First-principles data

revTPSS run on CsErZnSe3 [Cmcm, No. 63] finished: unit cell volume = 715.9 Å³, number of formula units Z = 4
r2SCAN meta-GGA run on Ru2Si [Pnma, No. 62] finished: cell volume V (12 atoms) = 156.3 Å³
PET-OMAD-S (machine-learned potential) run on InYAl2N4 [Cm] finished: volume of the unit cell = 215.4 Å³, number of atoms in the cell = 16
DFT (PBEsol) run on Cd2HgZnTe4 [Pm, No. 6] finished: volume of the conventional unit cell = 261.3 Å³, number of formula units Z = 1
r2SCAN meta-GGA run on BaRhSbO6 [P312] finished: volume of the conventional unit cell (Z = 1) = 138.8 Å³, volume per atom = 15.42 Å³
PET-OMat-S (machine-learned potential) run on Nb4Rh4Sn3Sb [P-43m, No. 215] finished: unit-cell volume = 238.6 Å³, number of atoms in the cell = 12, volume per atom = 19.89 Å³
revPBE run on ordered CoAuIn1.5Al1.5 [Pm, No. 6] finished: volume of the conventional unit cell (10 atoms) = 186.5 Å³, volume per atom = 18.65 Å³
r2SCAN meta-GGA run on ThRu2As2 [I4/mmm, No. 139] finished: volume of the unit cell = 181.3 Å³, number of formula units Z = 2
r2SCANh run on Y11AuGa20O48 [C2, No. 5] finished: unit cell volume = 1853 Å³, number of atoms in the cell = 160
r2SCAN+rVV10 run on YGa [Cmcm] finished: unit cell volume = 189.1 Å³, number of formula units Z = 4
r2SCAN meta-GGA run on LuAgO [P4/nmm, No. 129] finished: unit cell volume (6 atoms) = 104.3 Å³
revPBE run on Li2AgAlN2 [Pmn2_1, No. 31] finished: unit-cell volume (12 atoms) = 134.4 Å³
HSEsol run on InNbO4 [P2/c] finished: unit-cell volume = 141.0 Å³, number of formula units Z = 2
SevenNet-l3i5 (machine-learned potential) run on YAl2GaO6 [R3, No. 146] finished: conventional cell volume (hexagonal axes, Z = 3) = 311.5 Å³
vdW-DF-cx run on La4As2Br3 [P-3m1] finished: cell volume V (Z = 1) = 273.4 Å³
DFT (PBEsol) run on Cs2LiAsBr6 [P4/mmm] finished: unit cell volume (10 atoms) = 313.3 Å³
optB88-vdW run on ScNaSe2 [R3m, No. 160] finished: volume of the conventional unit cell (hexagonal axes) = 309.7 Å³, number of formula units Z = 3
r2SCAN meta-GGA run on Pt2CdGa2 [P-3m1, No. 164] finished: cell volume V (5 atoms) = 88.14 Å³
PET-OMAD-S (machine-learned potential) run on Hf4RuZn3 [P4/mmm] finished: unit-cell volume = 137.7 Å³, number of atoms in the cell = 8, volume per atom = 17.21 Å³
r2SCAN+rVV10 run on Sr3Ag2Sb3 [Cmcm, No. 63] finished: cell volume = 928.6 Å³, number of formula units Z = 4, volume per atom = 29.02 Å³
DFT (PBEsol) run on monoclinic Ba2BiSbO6 finished: cell volume = 311.0 Å³, number of atoms in the cell = 20, volume per atom = 15.55 Å³
DFT (PBEsol) run on YInOSe [R3m, No. 160] finished: volume of the unit cell (hexagonal axes) = 271.1 Å³, number of atoms in the cell = 12
DFT (PBEsol) run on Ir2SbAsSe2 [P2_1, No. 4] finished: volume of the conventional unit cell = 223.4 Å³, number of atoms in the cell = 12
r2SCAN meta-GGA run on MnFe5Co6 [Immm, No. 71] finished: cell volume (Z = 2) = 276.0 Å³